First-principles data

CsHg2 (Imma)
functional: r²SCAN
unit-cell volume: 459.8 Å³
number of formula units Z: 4

LaRuN2 (P4/mmm)
functional: r²SCAN
unit cell volume (Z = 1): 56.52 Å³

GaAlN2 (P3m1)
functional: PBE+D3(BJ)
cell volume V: 43.88 Å³
number of formula units Z: 1

K2LiAlF6 (P4/mmm)
functional: r²SCAN
cell volume V (Z = 1): 122.5 Å³

La4SnTe3 (P2/c)
functional: r²SCAN
cell volume (16 atoms): 558.1 Å³

MoOF (C2/m)
functional: r²SCAN+U+rVV10
cell volume V: 151.8 Å³
number of formula units Z: 4

CaAlSiN3 (P21)
functional: HSEsol
volume of the conventional unit cell (12 atoms): 137.9 Å³

NaAlGe3O8 (Cm)
functional: r²SCAN
unit cell volume: 267.3 Å³
number of formula units Z: 2
volume per atom: 10.28 Å³

Y2NiSnSe6 (Pnma)
functional: r²SCAN+rVV10
volume of the conventional unit cell: 927.6 Å³
number of atoms in the cell: 40

RbLaSe4 (P4/nbm)
functional: r²SCAN+rVV10
unit cell volume (Z = 2): 358.7 Å³

Zr4CS (P2/m)
functional: PBEsol
unit cell volume: 109.6 Å³
number of atoms in the cell: 6
volume per atom: 18.26 Å³

CaZnSeTe (R3m)
functional: PBEsol0
volume of the conventional unit cell (hexagonal axes): 368.1 Å³
number of atoms in the cell: 12

Li2PdH4 (Cmce)
functional: r²SCAN+rVV10
cell volume V: 250.9 Å³
number of atoms in the cell: 28
volume per atom: 8.960 Å³

Fe5AlSi4 (P4/mmm)
functional: r²SCAN
volume of the conventional unit cell (Z = 1): 103.6 Å³
volume per atom: 10.36 Å³

Ruddlesden-Popper Ba2ZrO4
functional: r²SCAN
unit cell volume: 237.3 Å³
number of formula units Z: 2

La3PdZn (C2/m)
functional: r²SCAN
unit cell volume: 549.2 Å³
number of formula units Z: 4